DFT results

| crystal | space group | theory | remark | total magnetic moment per formula unit [Bohr magnetons] |
|---|---|---|---|---|
| monoclinic AgVNO5 | C2 | r2SCAN+U+rVV10 | - | 0.00 |
| tetragonal ScAlTeO6 | P42nm | r2SCAN+rVV10 | - | 0.00 |
| cubic FeBiO3 | - | PBEsol | another spin order may be lower | 2.71 |
| trigonal PtTi4Te8 | P3m1 | r2SCAN | - | 0.00 |
| L12 Mn3Sb | Pm-3m | rev-vdW-DF2 | - | 9.17 |
| tetragonal Pd5Pt2Cu | I4/mmm | r2SCAN | - | 0.00 |
| GdCu5In | Pnma | r2SCAN | the magnetic order is undecided | 7.37 |
| orthorhombic Cr3(BO3)2 | Pnnm | HSE06 | - | 0.00 |